Simulation summary

crystal, space group, theory, result
CsRbCdF4, I4mm, DFT-r2SCAN, energy above hull 4 meV/atom; cohesive energy 3.63 eV/atom; density 4.77 g/cm³
TlAgZn14S16, P3m1, r2SCANh, volume 20.3 Å³ per atom
HoNi2P2, I4/mmm, DFT-r2SCAN, states at the Fermi level per eV per atom of its element (Ho 5d) 0.28; states at the Fermi level per eV per atom of its element (Ni 3d) 0.36; states at the Fermi level per eV per atom of its element (P 3p) 0.18
LaAu6Zn6, Immm, DFT-r2SCAN, "electrons per atom (filled shells, Zn 3d) 10; band centre from the Fermi level (filled shells, Zn 3d) -7.79 eV"